Task: estimate the r2SCAN result for AlZn4Sc [C2/m, no. 12].
Answer: color coordinate L* 82, CIE a* -1, b* value 1 and C*ab 1

Task: estimate the r²SCAN+rVV10 shifted to the HSE06 gap result for Pb2K2Se2S [C2/m, no. 12].
Answer: refractive index in the long-wavelength limit 2.58, optical dielectric constant 6.67, real part of the complex refractive index at 589 nm 3.11, Δn(λ → ∞) 0.546, birefringence at a wavelength of 589 nm 1.203 and E_onset (direct absorption, α = 1/μm) 1.92 eV

Q: What does r²SCAN+rVV10 give for VPtSe4 [Cm, no. 8]?
A: The average Bader volume of Pt is 17.3 Å3, the average Bader volume of V is 9.7 Å3 and the average Bader volume of Se is 25.6 Å3.

Task: estimate the PET-OMat-S (machine-learned potential) result for Rh4MoTi5 [P4/mmm, no. 123].
Answer: elastic modulus C11 190.9 GPa, elastic modulus C12 206.0 GPa, elastic modulus C13 128.7 GPa, elastic modulus C33 295.5 GPa and elastic modulus C44 50.69 GPa

Q: What does r2SCAN give for ScB2C [Pbam, no. 55]?
A: The interband ε2 averaged over 800–2500 nm is 18.

Task: estimate the r²SCAN+rVV10 result for ordered Hg0.5Cd0.5S [Pna2_1, no. 33] (temp. 300 K).
Answer: lattice heat conductivity 0.70 W m⁻¹ K⁻¹, isotopically pure lattice thermal conductivity 0.71 W m⁻¹ K⁻¹, lattice thermal conductivity including grain-boundary scattering (100 nm grains) 0.60 W m⁻¹ K⁻¹, lattice thermal diffusivity (D_lat) 0.46 mm²/s, isochoric heat capacity Cv 1.53 MJ/(m³ K) and anharmonic phonon linewidth as a percentage of phonon frequency (weighted by heat capacity) 4.9

Q: What does r2SCAN give for Ru3V2Ti [P4/mmm, no. 123]?
A: The slope of ln(magnetic moment) vs. ln(volume) is 4.54 and the bulk modulus of elasticity is 244 GPa.

Q: What does r2SCAN give for Zn8Co4Y [I4/mmm, no. 139]?
A: The maximum ρλ over the transport axes is 25.2 ×10⁻¹⁶ Ω m² and the transport spin polarization is 49 %.

Q: What does r2SCAN give for KBaVO3(SeO3) [Pbcm]?
A: The mean atomic volume is 17 Å³ per atom.

Task: estimate the r2SCAN result for AgHoFr2F6 [Fm-3m, no. 225] (remark: 4f levels left out).
Answer: E above hull 0.0 meV per atom, density 6.95 g cm⁻³ and formation energy with SOC -3.204 eV atom⁻¹

Q: What does WC give for TaRh2Zn [I4/mmm] (remark: doubtful: it includes the strain energy of another functional's geometry)?
A: The E_f is -0.6 eV atom⁻¹.

Q: What does phonons alone in r²SCAN, at 300 K give for GaNbTi [P6_3/mmc, no. 194]?
A: The electron mean free path λ at room temperature (r2SCAN) is 7.9 nm.

Q: What does r2SCAN give for MgTiCu4In2 [P4/mmm]?
A: The 3d-projected local density of states at the Fermi level per eV per titanium atom is 0.70, the 3d-projected local density of states at the Fermi level per eV per copper atom is 0.047, the 5s-projected local density of states at the Fermi level per eV per indium atom is 0.014 and the 5p-projected local density of states at the Fermi level per eV per indium atom is 0.18.

Q: What does r2SCAN give for double perovskite ReSr2LiO6 [Fm-3m, no. 225]?
A: The EFG Vzz (Li) is 0.00 ×10²¹ V/m², the EFG Vzz (Sr) is 0.00 ×10²¹ V/m², the EFG Vzz (Re) is 0.00 ×10²¹ V/m², the EFG Vzz (O) is 0.22 ×10²¹ V/m², the η of the EFG at O is 0.00 and the O quadrupolar coupling constant CQ (absolute value) is 0.136 MHz.

Task: estimate the r²SCAN with HSE06 band edges result for F at the S position in NbKS2 [P6_3/mmc, no. 194].
Answer: (+1/0) level relative to the valence band maximum 0.43 eV, (+1/0) level's depth below the conduction band minimum 0.86 eV, (0/-1) level relative to the valence band maximum 0.91 eV and (0/-1) level's depth below the conduction band minimum 0.38 eV

Task: estimate the DD-RSH-CAM result for Sn at the In position in In3AgP2Se2 [P-4m2, no. 115] (Wyck. 1d, x/a = 0, y/b = 0, z/c = 0.5).
Answer: (+1/0) level relative to the valence band maximum 1.14 eV and (+1/0) level's depth below the conduction band minimum 0.01 eV

Q: What does HSE06 give for Al2Cu2TeSe3 [C2, no. 5]?
A: The computed Eg (direct) is 2.12 eV, the density is 4.86 g cm⁻³ and the energy relative to competing phases is 15 meV per atom.

Task: estimate the r²SCAN+U result for PuCrNaO6 [C2/c, no. 15].
Answer: magnetization 0.26 T

Q: What does r2SCAN give for TiWSi [Pnma]?
A: The reflectance trough wavelength is 400 nm and the reflectivity at the dip wavelength is 45 %.

Task: estimate the HSE06 + spin-orbit coupling result for electrons in Y3Ag3SnS8 [R-3m].
Answer: peak τ-scaled power factor σS²/τ at room temperature 4.8 ×10¹⁰ W/(m K² s), peak τ-scaled power factor σS²/τ at 600 K 14 ×10¹⁰ W/(m K² s) and peak τ-scaled power factor σS²/τ at 900 K 23 ×10¹⁰ W/(m K² s)

Task: estimate the r2SCAN result for NaRbO [P4/nmm, no. 129].
Answer: lattice vibrational free energy at 50 K 33 meV per atom, lattice vibrational free energy at 100 K 29 meV per atom, lattice vibrational free energy at 200 K 10 meV per atom, lattice vibrational free energy at 298 K -20 meV per atom, lattice vibrational free energy at 600 K -153 meV per atom and lattice vibrational free energy at 1000 K -389 meV per atom

Q: What does MACE-MPA-0 (machine-learned potential) give for CoIrRuNb [Pmmm, no. 47] (under biaxial strain of -1.6% in the (001) plane)?
A: The lowest ω_opt(Γ) (< 0 if imaginary) is 116.6 cm⁻¹.

Q: What does r2SCAN give for Ag3RhP2O8 [C2/m, no. 12]?
A: The average Ag Bader charge is 0.72 e, the average Rh Bader charge is 1.54 e, the average P Bader charge is 3.85 e and the average O Bader charge is -1.42 e.

Task: estimate the r2SCAN result for a neutral missing C atom in ZnC4O4·2H2O [C2/c, no. 15] (at (0.04, 0.37, 0.34), Wyckoff 8f, μ_C at the C-rich limit).
Answer: change in total magnetization 0.0 μ_B

Task: estimate the MACE-MPA-0 (machine-learned potential) result for ZrW2HfC4 [C2/m].
Answer: bulk modulus K 342 GPa

Task: estimate the r2SCAN result for Np2SrLiO8 [C2/m, no. 12].
Answer: net magnetic moment μ 0.1 μ_B/atom

Task: estimate the r2SCAN result for BeTi2Si2 [C2/m, no. 12].
Answer: net magnetic moment μ 0.0 μ_B/atom

Task: estimate the r2SCAN result for BiLiP2O7 [P2_1, no. 4].
Answer: mean atomic volume 13 Å³ per atom

Task: estimate the HSE06 result for In2GaBP3Sb [Amm2].
Answer: density 4.899 g cm⁻³, ⟨dNN⟩ 2.271 Å, cell length a 3.959 Å, unit cell dimension b 7.810 Å, unit cell dimension c 11.51 Å and average distance from In to its 4 nearest neighbors 2.579 Å

Q: What does r²SCAN + spin-orbit coupling give for holes in Cs3AlGe2O7 [C2/c] (remark: The holes are so heavy that they may hop rather than move in bands, which the calculation assumes)?
A: The Seebeck coefficient (1e+18 cm⁻³ doping, 300 K) is 775 uV/K, the Seebeck coefficient (1e+19 cm⁻³ doping, 300 K) is 576 uV/K, the Seebeck coefficient (1e+20 cm⁻³ doping, 300 K) is 377 uV/K and the Seebeck coefficient (1e+21 cm⁻³ doping, 300 K) is 174 uV/K.

Task: estimate the LDA result for TlIn3Br4 [Cmmm].
Answer: computed minimum vertical band gap 1.119 eV

Q: What does HSE06 + spin-orbit coupling give for holes in CdSiSb2 [I-42d, no. 122]?
A: The peak τ-scaled power factor σS²/τ at room temperature is 4.8 ×10¹⁰ W/(m K² s), the peak τ-scaled power factor σS²/τ at 600 K is 16 ×10¹⁰ W/(m K² s) and the peak τ-scaled power factor σS²/τ at 900 K is 32 ×10¹⁰ W/(m K² s).